crystal, space group, system, functional, result, experiment
Cs2Cu2TiS4, P42/mcm, -, r2SCAN+rVV10, mean Bader charge (Cs) 0.80 e; mean Bader charge (Cu) 0.47 e; mean Bader charge (Ti) 1.70 e; mean Bader charge (S) -1.06 e, -
KHSe3, P-1, -, r2SCAN+rVV10, mean Bader charge (K) 0.81 e; mean Bader charge (H) -0.08 e; mean Bader charge (Se) -0.24 e, -
KNaC2, Pmmn, -, AFQMC, cohesive energy 4.178 eV/atom, -
CuAu-ordered GaAlAs2, P-4m2, -, DFT-HSE06, lattice thermal conductivity along a at 300 K by the Boltzmann equation in HSE06 44.85 W/(m K); lattice thermal conductivity along b at 300 K by the Boltzmann equation in HSE06 44.85 W/(m K); lattice thermal conductivity along c at 300 K by the Boltzmann equation in HSE06 39.22 W/(m K); free path beyond which half of the heat is carried at 300 K by the Boltzmann equation in HSE06 261.9 nm; mean lattice thermal conductivity with one isotope of each element at 300 K by the Boltzmann equation in HSE06 43.75 W/(m K); share of the heat-carrying phonons' scattering that is by four-phonon collisions at 300 K by the Boltzmann equation in HSE06 9.9 %, "Al0.5Ga0.5As (alloy, F-43m): thermal conductivity 11 W/(m K) (alloy)"
NbSe, P6_3/mmc, cell parameters taken from NbS, DFT-r2SCAN, lowest optical phonon at the zone centre (negative if imaginary) 179.0 cm⁻¹, -
RbH2I3O9, P1, "substitutional Ca on the Rb site (Ca_Rb), 1a position, fractional coordinates 0.28, 0.63, 0.3, equilibrated with the crystal's decomposition phases", r2SCAN with HSE06 band edges, formation energy with Fermi level in mid gap 2.14 eV, -
YFeIrGe2, I-4m2, -, DFT-r2SCAN, nearest neighbours (Fe–Ge) 2.44 Å; nearest neighbours (Ir–Ge) 2.44 Å; nearest neighbours (Y–Ge) 3.12 Å, -
Be2SiO4, I-42d, -, DFT-r2SCAN, formation energy -2.93 eV per atom, "Be2SiO4 (R-3): formation enthalpy -2117 kJ/mol, or -3.134 eV/atom (298 K)"